DFT results

[PBEsol] Al1 In1 N1 Sb1 (P3m1, No. 156): wavenumber of the lowest-lying optical phonon at the Brillouin zone centre (negative if imaginary) = 59.36 cm-1
[an optimally tuned hybrid (PBE-based)] Na2 O5 Rb4 Zn2 (C2/m, No. 12): SR exact-exchange weight from optimal tuning = 26.3 %, spread of the Wannier function used for tuning = 1.43 Å²
[PBE] Ag7 In5 Tm4 (P-43m, No. 215): V/N = 21.4 Å^3/atom
[PBE] V2BO4 (Imm2), no spin: D_calc = 5.09 g/cm³, cohesive energy Ec = 6.38 eV per atom, total DOS at the Fermi energy = 0.52 per eV per atom
[r2SCAN+U] karrooite (MgTi2O5) (Cmcm): D_calc = 3.64 g/cm³, E_hull (compound itself excluded from the hull) = -1 meV atom⁻¹ [experimental value: density 3.58 g/cm³]
[RPBE] C1 Ru2 Si1 Th1 (Cmcm, No. 63), (1 1 2) surface plane: H adsorption energy (RPBE) = -0.75 eV, RPBE Ead(CH3) = 0.45 eV, DFT-RPBE adsorption energy of atomic hydrogen minus that of CH3 = -1.20 eV
[EAM (force field)] Mo4 Ti1 (Fmmm, No. 69): incompressibility = 218 GPa
[r2SCAN] In1 Sc1 Se3 (P6_3/mmc, No. 194): calculated maximum gap around the Fermi energy = 0.530 eV, calculated energy gap between occupied and unoccupied states = 0.530 eV
[r2SCAN+rVV10] Cd1 Cu1 H4 O4 (P2_1, No. 4): calculated energy gap = 1.40 eV
[r2SCAN+D4] Y2GeTe7 (Pm): V/N = 30.9 Å^3/atom
[BEEF-vdW] Ta2 Ti1 (I4/mmm, No. 139): D_calc = 12.66 g/cm³, total DOS at the Fermi energy = 2.08 per eV per atom
[PBEsol] Ga6 S1 Se2 Te3, 2D slab (remark: doubtful: the cell and its end members may not have kept one structure): mixing energy relative to isostructural Ga2TeSe and Ga2TeS sheets = -1.647 meV atom⁻¹